First-principles data

crystal	symmetry	case	theory	remark	result
trigonal Sr3ZnSb2O9	P-3m1	-	r2SCANh	-	calculated minimum direct band gap 2.67 eV; calculated E_g (with SOC) 2.51 eV; D_calc 6.24 g/cm3; decomposition energy (negative if stable) 17 meV atom⁻¹
rhombohedral KZr2(AsO4)3	R-3c	-	HSE06	-	calculated minimum direct band gap 6.29 eV
monoclinic Mg3BiAs	C2/m	-	PBEsol	doubtful: the gap is so narrow that the bands may be inverted	directional harmonic mean hole mass ⟨1/m_h*⟩⁻¹ 0.053 m0
tetragonal Mg8SiTe	P4mm	-	r2SCAN, from the optical spectrum	-	ω_p,intra 5.77 eV
CdRu2O6	P42/mnm	-	r2SCAN	-	highest magnetic moment on any atom 1.22 μ_B; magnetic polarization J 0.00 T; FM stabilisation energy against the most favourable competing order -182 meV per magnetic atom
rhombohedral ordered Al0.5Ga0.5N	R-3m	-	LDA	doubtful	directional harmonic mean hole mass ⟨1/m_h*⟩⁻¹ 0.912 m0
rhombohedral ZrTiCS	R3m	(11-20) facet, 5.0 Å thick film	RPBE	-	D(E) averaged from about 0.2 eV below to about 0.2 eV above E_F 0.545 states/eV per atom
orthorhombic ScPtSi	Pnma	-	r2SCAN	-	D_calc 8.96 g/cm3; decomposition energy (negative if stable) -56 meV atom⁻¹; cohesive energy of the solid 6.06 eV atom⁻¹; density of states at the Fermi level 0.37 per eV per atom
rhombohedral AgAl	R-3m	(11-20) facet, 4.4 Å thick film	PBE	-	D(E) averaged from about 0.2 eV below to about 0.2 eV above E_F 0.675 states/eV per atom
monoclinic YScAl4N6	Cm	ε_biax = -0.75% in the (001) plane	SCAN	-	CBM effective mass 0.46 m0
tetragonal TiAgAl	I4mm	-	r2SCAN	-	atomic volume 16 Å3/atom
trigonal ScAlP2	P3m1	-	PET-MAD-S 1.6 (machine-learned potential)	without LO-TO splitting	highest optical phonon frequency at Γ 392 cm⁻¹